When TiMo2B6 in R-3m is calculated with r2SCAN, the magnetic moment per atom is 0.00 μ_B/atom.
We ran HSE06 on tetragonal B2F2O5Sc2 in I-42m, no. 121 and found that its calculated minimum direct energy gap is 6.47 eV.
We ran r2SCAN on Sc3B4S in P-6m2 and found that its theoretical density is 3.70 g/cm3, its E_hull (compound itself excluded from the hull) is 64 meV per atom, its cohesive energy E_c is 6.12 eV atom⁻¹ and its DOS at the Fermi level is 0.35 per eV per atom.
We ran r2SCAN on tetragonal InN2Sc in P-4m2, no. 115 and found that its CBM effective mass is 0.28 m₀.
When tetragonal Ba2Cl2Se in P-4m2, no. 115 is calculated with r2SCAN, the high-frequency dielectric constant ε_∞ is 3.66.
When hexagonal BaMg3Se4 in P63/mmc, no. 194 is calculated with PBE, the theoretical density is 4.51 g/cm3, the E_hull (compound itself excluded from the hull) is 97 meV per atom and the cohesive energy E_c is 3.48 eV atom⁻¹.
When tetragonal BInP2 in P-4m2, no. 115 is calculated with PBEsol, the theoretical density is 4.450 g/cm3, the mean nearest-neighbour (NN) spacing is 2.165 Å, the average distance between In and its 4 nearest neighbours is 2.480 Å and the average distance between B and its 4 nearest neighbours is 2.060 Å.
When cubic Ir3Si in Pm-3m, no. 221 (cell parameters taken from Ni3Si) is calculated with PBEsol, the D(E) averaged from about 0.2 eV below to about 0.2 eV above E_F is 0.658 states/eV per atom, the Drude plasma energy ħω_p averaged over directions is 6.788 eV and the directionally averaged resistivity–mean free path product is 6.403 10⁻¹⁶ Ω m².
We ran MACE-MPA-0+D3(BJ) (machine-learned potential) on a two-dimensional (2D) nanosheet of rhombohedral SbScSe2Te in R3m, no. 160 (1 monolayer) and found that its cleavage energy E_cl is 0.51 J m-2.
When MnV2O5 in Cmcm (double counting: following, kelvin: 600) is calculated with PBEsol+DMFT at 600 K, paramagnetic, the PM-state E_gap (DMFT) is 1.4 eV, the largest dynamically screened local magnetic moment along a single axis in the paramagnetic phase (DMFT) is 4.8 μB and the max. local √⟨m_z²⟩ (DMFT) is 4.81 μB.
We ran PET-OMat-S (machine-learned potential) on hexagonal CrPTi (10-10) in P-62m, no. 189 (16.5 Å thick film) and found that its surface energy σ is 2.36 J m-2.
We ran PBEsol on cubic perovskite CsCaF3 in Pm-3m (remark: doubtful) and found that its hole effective mass (harmonic mean over directions) is 3.429 m₀.
When MnZnS2 in P-3m1 is calculated with PET-OMat-S (machine-learned potential) (remark: not the ground state), the mean atomic volume is 17.2 Å3/atom.
When hexagonal LiPt in P-6m2, no. 187 is calculated with PBEsol, the second-order elastic constant C33 is 173.6 GPa, the second-order elastic constant C44 is 27.66 GPa, the Poisson's ratio (Voigt–Reuss–Hill average) is 0.307, the longitudinal sound speed in the polycrystalline material is 4.066 km/s, the v_t (polycrystal) is 2.145 km/s and the Debye temperature from elastic constants is 300.1 K.
We ran r2SCAN, averaged at 300 K on orthorhombic OSn in Pca21, no. 29 and found that its ⟨m_h*⟩ is 1.17 m₀.
We ran phonons at Γ and the response to a field (r2SCAN+rVV10) on tetragonal HgTe5Zn4 in I-4, no. 82 (temperature: 300, bands: hse06, carriers: electrons, doping: 19) and found that its static dielectric constant used in AMSET is 12.1 and its effective POP energy is 18 meV.